Calculated properties

Crystal & Space group & Theory & Hull distance [meV/atom] & Cohesion energy [eV/atom] & Density of states at the Fermi level [per eV per atom] & Sommerfeld constant without mass enhancement [mJ/(mol K²)] & Density [g cm⁻³] & E_form (SOC) [eV/atom] \\
\hline
FePt9Zn2 & P4/mmm, No. 123 & DFT (r2SCAN) & 0.0 & 5.25 & 0.78 & 22.2 & 18.26 & -0.327 \\